Computed values

rhombohedral PdPt2Sb2 (R-3m, #166), uniaxial strain ∥ [11-20]: -1% by PBEsol+DMFT => electronic specific heat coefficient 4.230 mJ/(mol K²)
Ba3Zn2 (P4/mmm) by r2SCAN => distance to the convex hull 36 meV atom⁻¹, cohesive energy 1.94 eV atom⁻¹, electronic DOS g(E_F) 0.84 per eV per atom, γ_band 9.90 mJ/(mol K²), D_calc 4.52 g cm⁻³
rock-salt InAs by r2SCAN => distance to the convex hull 241 meV atom⁻¹, cohesive energy 2.78 eV atom⁻¹, electronic DOS g(E_F) 0.58 per eV per atom, γ_band 2.74 mJ/(mol K²), D_calc 6.86 g cm⁻³; vs expt.: InAs (F-43m): cohesive energy 144.3 kcal/mol; InAs (sphalerite, F-43m): density 5.66 g/cm³
rhombohedral La3Rh8Pd (R-3m, #166) by r2SCAN => distance to the convex hull 9 meV atom⁻¹, cohesive energy 5.52 eV atom⁻¹, electronic DOS g(E_F) 0.86 per eV per atom, γ_band 24.2 mJ/(mol K²), D_calc 10.24 g cm⁻³
tetragonal Pd2Cu2InSn (100) surface (I4mm, #107), film thickness 3.8 Å by PBEsol+DMFT => electronic specific heat coefficient 8.064 mJ/(mol K²)
hexagonal Ni3In2Bi (P-6m2, #187) by PBEsol+DMFT => electronic specific heat coefficient 6.336 mJ/(mol K²)
MgZr2C (P63/mmc) by r2SCAN => distance to the convex hull 29 meV atom⁻¹, cohesive energy 5.71 eV atom⁻¹, electronic DOS g(E_F) 0.72 per eV per atom, γ_band 6.76 mJ/(mol K²), D_calc 4.75 g cm⁻³
tetragonal LaV2Si2C (P4/mmm, #123), keeping the LaMo2Si2C lattice by PBEsol+DMFT => electronic specific heat coefficient 15.090 mJ/(mol K²)